First-principles data

Q: What does HLE17 give for Al5Ni (space group P4/mmm, No. 123)?
A: The mean density of states in a window of roughly ±0.2 eV centred on EF is 0.383 states/eV per atom.

Q: What does HSE06 hybrid DFT give for CuY3Mg3Si2 (space group P-62m, No. 189)?
A: The mean density of states in a window of roughly ±0.2 eV centred on EF is 0.190 states/eV per atom.